Within r2SCAN, monoclinic Ge₂MoO₇ (space group C2, No. 5) is found to have a magnetic moment per formula unit of 0.00 μB.
Within r2SCAN, tetragonal TiRu₄Ga₅ (space group P4/nmm, No. 129) is found to have a magnetic moment per formula unit of 0.00 μB.
Sc5Co4Pt (space group P4/mmm) was studied in r2SCAN, where its magnetic moment per formula unit equals 1.27 μB.
Within r2SCAN, RbNa3Ag8 (space group P3m1) is found to have a magnetic moment per formula unit of 0.00 μB.
monoclinic VSn₂S₅Se (space group Cm, No. 8) was studied in rVV10 (remark: doubtful: the smearing may have much effect on the result; another spin order may be lower), where its magnetic moment per formula unit equals 0.97 μB.
Within WC, rhombohedral NiO (nickel oxide) (space group R3̄m, No. 166) is found to have a magnetic moment per formula unit of 0.00 μB.
Within LDA, Ti4AlC3 (space group P63/mmc) is found to have a magnetic moment per formula unit of 0.00 μB.
Within r2SCAN, orthorhombic LiCo₄Se₄ (space group Pmm2, No. 25) is found to have a magnetic moment per formula unit of 0.00 μB.
monoclinic Sc₆O₅F₈ (space group Cm, No. 8) was studied in r2SCAN+rVV10, where its magnetic moment per formula unit equals 0.00 μB.
trigonal RuRhCo₂ (space group P3m1, No. 156) was studied in PBE (remark: another spin order may be lower), where its magnetic moment per formula unit equals 2.99 μB.
Within r2SCAN, tetragonal HfNb₄MoSn₂ (space group P4̄m2, No. 115) is found to have a magnetic moment per formula unit of 0.00 μB.
Within PBE, orthorhombic Cs₂NaInBi₂ (space group Ibam, No. 72) is found to have a magnetic moment per formula unit of 0.00 μB.
tetragonal FeCoPt₂ (space group P4/mmm, No. 123) was studied in r2SCAN, where its magnetic moment per formula unit equals 6.0 μB.
orthorhombic Cu₂SnSiO₆ (space group Pmm2, No. 25) was studied in HSE06+D3(BJ) (remark: not the ground state), where its magnetic moment per formula unit equals 2.0 μB.
Within r2SCAN+rVV10, monoclinic Ag₂IF·H₂O (space group P2₁, No. 4) is found to have a magnetic moment per formula unit of 0.00 μB.
Within r2SCAN+U, monoclinic BaMn₂O(PO₄)₂ (space group C2, No. 5) is found to have a magnetic moment per formula unit of 8.00 μB.